| Formula | Symmetry | Method | Entropy at 298.15 K [J/(mol K)] |
|---|---|---|---|
| CaMg2P2 | P-3m1 | DFT (PBEsol) | 126.60 |